Calculated properties

Task: estimate the optB88-vdW result for IrCoAl2 in #225 (constrained to the IrRhAl2 lattice).
Answer: net spin moment 0.06 μB/atom

Task: estimate the r2SCAN with spin–orbit coupling result for electrons in BaTe2 in Pnma (remark: The undoped crystal's own electrons and holes change the coefficient by 10 μV/K or more up to 10¹⁸ per cm³ at 600 K and up to 10¹⁹ at 900 K, and the second set's often at heavier doping and lower temperature too. Those values hang on the gap, and on giving electrons and holes the same relaxation time. r2SCAN usually makes a gap too narrow. HSE06 gives these bands a gap of 0.76 eV).
Answer: thermoelectric power at 600 K and a carrier density of 1e+18 cm⁻³ -438 μV K⁻¹, thermoelectric power at 600 K and a carrier density of 1e+19 cm⁻³ -396 μV K⁻¹, thermoelectric power at 600 K and a carrier density of 1e+20 cm⁻³ -206 μV K⁻¹ and thermoelectric power at 600 K and a carrier density of 1e+21 cm⁻³ -56 μV K⁻¹

Task: estimate the rMS-RPBEl result for the (010) surface of Ag2HgGeS3Se in Cm (4.0 Å film) (remark: doubtful: it includes the strain energy of another functional's geometry).
Answer: surface formation energy 0.15 J/m2

Q: What does HISS give for Ru on the Ir site (Ru(Ir)) in IrNi7 in #225 (1-in-4 replacement)?
A: The density of states within about 0.4 eV of the Fermi energy is 0.238 states/eV per atom, the DOS spin polarization near EF is -35.21 % and the largest local magnetic moment (spin contribution) is 1.685 Bohr magnetons.

Task: estimate the AMSET without the carriers' screening of phonons (r2SCAN's bands fitted to HSE06's, with spin-orbit coupling) result for Mg4ZnSe5 in R3m.
Answer: AMSET hole drift mobility at T = 900 K 2 cm² V⁻¹ s⁻¹, p-type PF_max (AMSET, 900 K) 3.7 μW/(cm K²), AMSET-predicted Seebeck coefficient α at nh = 10¹⁹ cm⁻³ and T = 900 K 465 μV K⁻¹, peak p-type ZT at 900 K with an assumed lattice thermal conductivity 0.24, μh (AMSET, 900 K, second-best axis) 3 cm² V⁻¹ s⁻¹ and inverse hole lifetime due to polar phonons in the impurity-free crystal at 900 K 406.6 per ps

Task: estimate the r²SCAN result for Mn3RhAs4 in #10.
Answer: logarithmic derivative of the magnetic moment with respect to volume 0.74 and bulk modulus −V(∂P/∂V) 88.4 GPa

Task: estimate the r2SCAN+U result for Na4CuPd3O8 in #12.
Answer: formation energy relative to the convex hull 24 meV per atom and mass density 5.44 g/cm³

Q: What does r2SCAN+rVV10 give for Rb2VPoSe2 in C2/m?
A: The heat of formation is -1.04 eV atom⁻¹.

Task: estimate the PET-MAD-S 1.6 (machine-learned potential) result for CaSnTeO6 in P312.
Answer: bulk modulus K 105 GPa

Q: What does r2SCAN+rVV10 give for AuAlSiTe4 in #82 (temperature: 300)?
A: The κL along c at 300 K (r2SCAN-BTE) is 1.28 W m⁻¹ K⁻¹.

Q: What does r2SCAN+rVV10 give for In4SbSe3 in #139?
A: The Im ε_inter at ħω = 0.5 eV is 33, the Im ε_inter at ħω = 0.75 eV is 7.8, the Im ε_inter at ħω = 1 eV is 5.3, the Im ε_inter at ħω = 1.25 eV is 6.2, the Im ε_inter at ħω = 1.5 eV is 7.9 and the Im ε_inter at ħω = 2 eV is 9.7.

Q: What does r²SCAN give for HfTiCSe in #160?
A: The Im ε_inter at ħω = 3 eV is 10 and the Im ε_inter at ħω = 5 eV is 12.

Q: What does r2SCAN+rVV10 give for Ba2Pd4AuBi3 in #115?
A: The shortest Pd–Bi bond length is 2.73 angstrom, the shortest Pd–Au bond length is 2.74 angstrom and the shortest Ba–Au bond length is 3.57 angstrom.

Task: estimate the r²SCAN result for Pt7InAs2 in #139.
Answer: shear modulus G 58.4 GPa, Young's modulus 160 GPa, Poisson's coefficient ν 0.37, mass density 16.3 g/cm³, bulk modulus −V(∂P/∂V) 197 GPa and universal anisotropy index A^U 0.84

Q: What does PBEsol give for KScSiSe2S2 in #4?
A: The orientationally averaged effective hole mass (harmonic average) is 1.215 m_0.

Q: What does r2SCAN+rVV10 shifted to the HSE06 gap give for Rb3CuBr5 in #72?
A: The real part of the refractive index for E ∥ a at 589 nm is 1.59, the refractive index nb at 589 nm is 1.77 and the refractive index at 589 nm for light polarized along c is 1.83.

Q: What does r²SCAN give for the (0 1 0) surface plane of LaPtSi2 in #63 (Pt-terminated, with 2 Si beneath)?
A: The E_vac − EF is 4.98 eV.

Task: estimate the r2SCAN+rVV10 with HSE06 band edges result for platinum(100) on a niobium iron antimonide (100) substrate (remark: this method failed a lab check: a barrier's change between two metals on one substrate).
Answer: n-type SBH 0.50 eV and p-type SBH 0.76 eV

Task: estimate the r²SCAN result for CuHgSBr in #55.
Answer: bromine 4p occupation number per atom 5.7 and centre of gravity of the occupied Br 4p states with respect to the top of the valence band -3.18 eV

Q: What does r2SCAN+rVV10 give for La4YBi5 in #87?
A: The La 5d partial density of states at the Fermi level per eV per La atom is 0.090, the La 4f partial density of states at the Fermi level per eV per La atom is 0.023, the Y 4d partial density of states at the Fermi level per eV per Y atom is 0.073, the Bi 6s partial density of states at the Fermi level per eV per Bi atom is 0.00 and the Bi 6p partial density of states at the Fermi level per eV per Bi atom is 0.066.

Q: What does r2SCAN+rVV10 give for PtTe(0001)/Mg4Nb2O9(0001)?
A: The shortest film–substrate distance is 2.96 angstrom and the interface dipole barrier is 0.435 eV.

Task: estimate the DD-r2SCANH result for Zr3TiO8 in #215 (P = 7.5 GPa).
Answer: calculated minimum direct band gap 5.650 eV

Task: estimate the r²SCAN result for Hf3Rh4Si4 in #71.
Answer: elastic constant C11 282 GPa, elastic constant C12 153 GPa, elastic constant C13 165 GPa, elastic constant C22 344 GPa, elastic constant C23 117 GPa and elastic constant C33 362 GPa

Q: What does Stillinger-Weber (force field) give for Cd6S2Se3Te in Cm (+1.6% biaxial strain in the (001) plane, other dimensions held)?
A: The total energy per atom referenced to zero strain is 5.410 meV per atom and the average in-plane normal stress (+ tensile, − compressive) is 1.908 GPa.

Task: estimate the r²SCAN result for Pd8GeTe2 in #12.
Answer: Im ε_inter at ħω = 3 eV 10 and Im ε_inter at ħω = 5 eV 6.6

Q: What does HSE06 give for CaGeF6 in #148?
A: The calculated energy band gap is 8.99 eV.

Task: estimate the r2SCAN with hybrid band edges result for an a-Be0.9Ti0.1O1.1/germanium gate stack (remark: a learned potential made the glass; this method failed its lab check).
Answer: conduction band offset (insulator relative to the semiconductor) 2.776 eV and valence band offset (barrier for holes) 3.285 eV

Q: What does PET-OMat-S (machine-learned potential) give for Sr2Na2NiO2Se2 in #139?
A: The V/N is 19.6 Å3/atom.

Q: What does MACE-MPA-0 (machine-learned potential) give for MgTiSiO5 in #9?
A: The heat of formation is -3.00 eV atom⁻¹.

Q: What does r²SCAN give for CaPdTeO6 in P-31c (at 600 K)?
A: The cutoff frequency for 50% of the phonon heat transport in 100 nm grains is 101 cm-1 and the cutoff frequency for 90% of the phonon heat transport in 100 nm grains is 221 cm-1.

Q: What does HISS give for C2Si3 in R3m?
A: The calculated energy band gap is 0.00 eV.

Q: What does HSE06 give for CdTe2 in #58?
A: The calculated smallest valence-to-conduction band separation at the same k-point is 0.74 eV.